Calculated properties

InVSbF6 (P3)
functional: r²SCAN+U+rVV10 shifted to the HSE06 gap
lowest photon energy with direct absorption coefficient α_dir ≥ 1 μm⁻¹: 3.00 eV
calculated absorption onset relative to the band gap: 0.30 eV
lowest photon energy with direct absorption coefficient α_dir ≥ 10 μm⁻¹: 4.38 eV
α at 589 nm (direct transitions only): 0.00 per μm
maximum theoretical PV efficiency for a 0.5-micrometer-thick absorber (direct absorption only): 4.3 %

orthorhombic SnSrO3 (0 1 0) surface (Pnma, No. 62), terminated by O over Sn, from the bulk band edges
functional: HSE
conduction band minimum below the vacuum level: 3.35 eV

BiMn2PtO8 (Cmmm)
functional: HSE
calculated band gap in one spin channel: 1.64 eV

Chevrel phase Mo6TbSe8
functional: r²SCAN
interband ε_2 at 0.5 eV: 8.4
interband ε_2 at 0.75 eV: 3.9
interband ε_2 at 1 eV: 2.4
interband ε_2 at 1.25 eV: 3.3
interband ε_2 at 1.5 eV: 5.0
interband ε_2 at 2 eV: 12

HgK2Rb2P2 (R-3m, No. 166)
functional: GGA-PBEsol
calculated bandgap: 0.83 eV

Cu5SeS2 (I4/mmm, No. 139)
functional: r²SCAN+rVV10
unscreened intraband plasma energy: 2.95 eV
lowest bare plasma energy over all polarisations: 1.44 eV
ħω of the lowest plasmon: 1.21 eV
width of the transparency window above the plasmon: 0.26 eV
total solar absorptance of an opaque surface: 63 %
luminous transmittance of a 10 nm thick film: 47 %

CoMgSc (Cmcm, No. 63)
functional: r²SCAN+SOC
Sc orbital moment for magnetization along the b axis: -0.005 μ_B
Co orbital moment for magnetization along the b axis: 0.058 μ_B
orbital magnetic moment of scandium with spins along the a axis: -0.004 μ_B
orbital magnetic moment of cobalt with spins along the a axis: 0.049 μ_B

glassy (Hf0.46Ti0.37Zr0.17)O2
functional: r²SCAN with HSE06's shift
remark: a learned potential made the glass
calculated Tauc optical gap: 4.309 eV
refractive index n at λ = 633 nm: 2.224